Simulation summary

* NASICON-type NaSn2P3O12 (R-3c), Mg substitutional on Na, in the growth limit that most favours this defect: r²SCAN with HSE06 band edges formation energy ΔE_f with the Fermi level at the center of the bandgap 0.56 eV
* ordered Ga0.75Al0.25Sb (P-43m), Pr substitutional on Ga, in the growth limit that most favours this defect: r²SCAN+rVV10 with HSE06 band edges formation energy ΔE_f with the Fermi level at the center of the bandgap 2.56 eV
* GaYS3 (Ama2), Pm substitutional on Y, in the growth limit that most favours this defect: r²SCAN+rVV10 with HSE06 band edges formation energy ΔE_f with the Fermi level at the center of the bandgap 0.30 eV
* zincite (ZnO), Y substitutional on Zn, in the growth limit that most favours this defect: r²SCAN with HSE06 band edges (remark: further charges may be stable) formation energy ΔE_f with the Fermi level at the center of the bandgap -0.21 eV
* Li2CN2 (I4/mmm), Cd on Li's site, in the growth that favours it most: r²SCAN with HSE06 band edges formation energy ΔE_f with the Fermi level at the center of the bandgap 2.69 eV
* TiBa3S5 (I4/mcm), P substitutional on S, Wyckoff 16l, (x, y, z) = (0.15, 0.65, 0.35), allowed chemical potentials minimizing the defect's ΔH_f: r²SCAN+rVV10 with HSE06 band edges formation energy ΔE_f with the Fermi level at the center of the bandgap 1.36 eV
* chalcopyrite CdSiAs2 (I-42d), Si on the As site, in the growth limit that most favours this defect: r²SCAN with HSE06 band edges formation energy ΔE_f with the Fermi level at the center of the bandgap 0.84 eV
* ordered In0.25Ga0.75N (P3m1), Ho substitutional on In, reservoirs: phases into which the host would decompose: r²SCAN with HSE06 band edges formation energy ΔE_f with the Fermi level at the center of the bandgap 0.93 eV
* SrBa2As4 (Fdd2), N substitutional on As, 16b lattice site, (x, y, z) = (0.09, 0.33, 1.0), growth limit where this defect forms most easily: r²SCAN+rVV10 with HSE06 band edges formation energy ΔE_f with the Fermi level at the center of the bandgap 2.36 eV
* chalcopyrite InAgTe2, Ho substitutional on Ag, in the growth limit that most favours this defect: r²SCAN+rVV10 with HSE06 band edges (remark: further charges may be stable) formation energy ΔE_f with the Fermi level at the center of the bandgap 1.70 eV
* M-YTaO4 (C2/c), Ta on Y's site, in the growth that favours it most: r²SCAN with HSE06 band edges formation energy ΔE_f with the Fermi level at the center of the bandgap -0.93 eV
* InGeO3 (P-31m), O vacancy, in the growth that favours it most: r²SCAN with HSE06 band edges formation energy ΔE_f with the Fermi level at the center of the bandgap 1.26 eV
* La2BaO4 (Fd-3m), missing Ba atom, in the growth limit that most favours this defect: r²SCAN with HSE06 band edges formation energy ΔE_f with the Fermi level at the center of the bandgap 1.85 eV
* cubic K3Sb (Fm-3m), Sm on K's site, site 8c at 0.25 0.25 0.25, in the growth that favours it most: r²SCAN+rVV10 with HSE06 band edges (remark: further charges may be stable) formation energy ΔE_f with the Fermi level at the center of the bandgap -0.09 eV
* SnSrTeO6 (P312), Sb substitutional on Te, in the growth limit that most favours this defect: r²SCAN with HSE06 band edges (remark: further charges may be stable) formation energy ΔE_f with the Fermi level at the center of the bandgap 1.23 eV
* ordered GeSe0.5S0.5 (P2_1/m), Eu substitutional on Ge, lattice site 2e (0.11, 0.25, 0.37), growth environment where the defect forms most readily: r²SCAN+rVV10 with HSE06 band edges formation energy ΔE_f with the Fermi level at the center of the bandgap 0.51 eV
* YB3O6 (Ibam), missing O atom, 16k site at (0.15, 0.4, 0.15), growth conditions most favorable to the defect: r²SCAN with HSE06 band edges formation energy ΔE_f with the Fermi level at the center of the bandgap 1.79 eV
* MgPSeS2 (C2/m), Mg vacancy, in the growth that favours it most: r²SCAN+rVV10 with HSE06 band edges (remark: further charges may be stable) formation energy ΔE_f with the Fermi level at the center of the bandgap 0.52 eV
* ordered Mg0.125Cd0.875O (P3m1), Al substitutional on Mg, in the growth limit that most favours this defect: r²SCAN with HSE06 band edges (remark: Its formation energy is below zero at every Fermi level, so either the crystal takes up this defect in bulk, or a competing phase that would limit it isn't listed) formation energy ΔE_f with the Fermi level at the center of the bandgap -1.63 eV
* AlScO3 perovskite, missing O atom, Wyckoff position 8d at (0.19, 0.56, 0.69), chemical potential limit that minimizes the defect formation energy: r²SCAN with HSE06 band edges formation energy ΔE_f with the Fermi level at the center of the bandgap 0.80 eV
* Sc2BaSi3O10 (P2_1/m), Al substitutional on Si, lattice site 2e (0.43, 0.25, 0.01), growth environment where the defect forms most readily: r²SCAN with HSE06 band edges (remark: further charges may be stable) formation energy ΔE_f with the Fermi level at the center of the bandgap -0.19 eV
* YP5 (P2_1/m), H interstitial, in the growth limit that most favours this defect: r²SCAN with HSE06 band edges formation energy ΔE_f with the Fermi level at the center of the bandgap 0.94 eV
* CaB4O7 (Pmn21), Ge on B's site, site 4b at 0.12 0.67 0.49, in the growth that favours it most: r²SCAN with HSE06 band edges formation energy ΔE_f with the Fermi level at the center of the bandgap 3.25 eV
* AgBi3O2(PO4)2 (P1), Sn on Bi's site, site 1a at 0.18 0.59 0.07, in equilibrium with the phases into which the crystal would decompose: r²SCAN with HSE06 band edges formation energy ΔE_f with the Fermi level at the center of the bandgap 2.01 eV